DFT results

| compound | symmetry | method | remark | result |
|---|---|---|---|---|
| Pd5V3 | Cmmm | r2SCAN | - | total magnetic moment per formula unit 0.00 μB |
| Mo3AlO6 | R-3 | r2SCAN+U | - | magnetic moment 0.00 μB/formula unit |
| PtVS3Se | P3m1 | HSE06+D3(BJ) | another spin order may be lower | net magnetisation per formula unit 1.00 Bohr magnetons |
| H3BO3 | R-3 | r2SCAN+rVV10 | - | magnetic moment 0.00 μB per formula unit |
| MoSrO2N | Pmma | r2SCAN | - | net magnetic moment 0.00 μB/formula unit |
| manganese ditelluride | R-3m | HSE06 | - | magnetic moment 3.18 μB/formula unit |
| Ra2NI | P-3m1 | r2SCAN+rVV10 | - | net magnetic moment 0.00 μB per formula unit |
| Zn4TeS3 | I-42m | r2SCAN | - | net magnetic moment 0.00 μB/formula unit |
| Pb2RhRu2Ti4 | I4/mmm | r2SCAN | - | net magnetic moment 1.37 μB per formula unit |
| CrTiSe2 | P-3m1 | PBE | other calculations of this phase find no net moment | net magnetisation per formula unit 3.95 Bohr magnetons |
| Ga5Li2Se8 | P-4 | r2SCAN+rVV10 | - | net moment 0.00 μB/formula unit |
| Sn8Fe7CdCu16Se32 | I-42m | r2SCAN | - | magnetic moment per formula unit 0.00 μB |
| trisodium phosphate | I-42m | HSE06 | - | total spin moment per formula unit 0.00 μB |
| Pt2Se | P-4m2 | r2SCAN+rVV10 | - | magnetic moment per formula unit 0.00 μB |
| NbTi2Te4 | C2/m | AM05 | - | magnetic moment 0.00 μB per formula unit |
| Pd3Ni | Pm-3m | PBEsol | - | net magnetic moment 1.33 μB per formula unit |